formula, symmetry, case, method, remark, result
LaScTe3, Pnma, at 300 K, r²SCAN+rVV10, -, median free path of the heat carriers 12 nm; median group velocity of heat-carrying phonons 1.5 km s⁻¹; κ-weighted median phonon relaxation time 8.5 ps
Sc6O, P-31m, -3.6% biaxial strain in the (0001) plane, r²SCAN+rVV10, -, "near-Fermi-level density of states (DOS, window half-width ≈ 0.2 eV) 1.432 states/eV per atom"
RbNaO, "P4/nmm, no. 129", -, r²SCAN, -, ratio of bulk modulus to shear modulus 2.26; P-wave velocity V_P 4.06 km s⁻¹; transverse wave speed c_T 2.14 km s⁻¹; mean sound speed 2.40 km s⁻¹; Debye temperature 273 K; lower limit of lattice thermal conductivity 0.68 W/(m·K)
NaAg2YF6, "C2/m, no. 12", -, r²SCAN, -, Y–F nearest-neighbor distance 2.17 angstrom; Na–F nearest-neighbor distance 2.24 angstrom; Ag–F nearest-neighbor distance 2.28 angstrom
ordered Hf0.5Zr1.5Cu, "P4mm, no. 99", -, GGA-PBEsol, -, min. optical phonon freq. at Γ (imag. as negative) 71.94 cm⁻¹; basal-plane resistivity due to electron-phonon scattering at 300 K 28.05 micro-ohm cm; c-axis ρ_e-ph at 300 K 37.24 micro-ohm cm; total EPC strength λ 0.402; conduction-electron mean free path at 300 K 6.079 nm
Sr2V0.75Fe0.25O4, I4/mmm, random alloy, r²SCAN+U, "One of its two starts of the spins gave no result, and may have been far lower, so its energies are only upper limits", avg. NN spacing (V–O) 1.92 angstrom; avg. NN spacing (Fe–O) 2.01 angstrom
Zn2Sn2Sb3P (001), "C2, no. 5", "outermost layer half a plane of Sb, subsurface Zn", r²SCAN+rVV10, -, scalar surface stress ½ Tr f (positive if tensile) 1.5 N/m
Mn3AuN, "Pm-3m, no. 221", -, r²SCAN, -, magnitude of the spin contribution to the manganese magnetic moment in the presence of SOC 3.31 μB; total spin magnetic moment with spin-orbit coupling 11.07 μB per formula unit
Zn2SnSiN4, I-4, -, r²SCAN, -, "maximum thickness-shear electromechanical coupling coefficient k² 2.7 %; largest thin-film piezoelectric coefficient e_31,f 0.59 C/m²; energy harvesting figure of merit in the optimum orientation 3.8 GPa"
MgMnSbO6, "P-31c, no. 163", -, r²SCAN+U, -, logarithmic derivative of the magnetic moment with respect to volume 0.45; modulus of hydrostatic compression 129 GPa
CdSnSSe, "P-6m2, no. 187", lattice fixed to that of CdPbSSe, r²SCAN, -, min. optical phonon freq. at Γ (imag. as negative) -34.87 cm⁻¹
Ag3PtCl2F6, C2/m, -, r²SCAN, -, Pt–F nearest-neighbor distance 1.94 angstrom; Ag–Cl nearest-neighbor distance 2.47 angstrom; Ag–F nearest-neighbor distance 2.47 angstrom